Task: estimate the r²SCAN+rVV10 result for the mercury platinum selenide HgPt2Se3 (R-3m).
Answer: formation energy -0.37 eV per atom

Task: estimate the DFT-PBE result for BHfO6Ta (R3).
Answer: formation energy -2.82 eV per atom

Q: What does DFT (r2SCAN) give for the Pt-Be-Al compound PtBe2Al (I4/mmm)?
A: The formation energy is -0.53 eV per atom.

Q: What does r²SCAN+rVV10 give for the Na-Ba-Cd-Bi compound NaBa2Cd2Bi4 (Cmce)?
A: The formation energy is -0.63 eV per atom.

Task: estimate the r²SCAN+rVV10 result for HgPo4SiTl2 (I-42m).
Answer: formation energy -0.11 eV per atom

Task: estimate the r²SCAN+U result for the vanadium molybdenum fluoride VMoF6 (Imma).
Answer: formation energy -2.97 eV per atom

Q: What does r²SCAN+rVV10 give for NaBaInAs2 (I-4m2)?
A: The formation energy is -0.83 eV per atom.

Q: What does DFT (r2SCAN) give for BaCa2Cu6Zn9 (P6/mmm)?
A: The formation energy is -0.19 eV per atom.